Simulation summary

Within r2SCAN+U, NiCr3O6 (R3) is found to have a C11 of 349 GPa, a C12 of 183 GPa, a C13 of 159 GPa, a C33 of 344 GPa, a C44 of 120 GPa and a C14 of -18.1 GPa.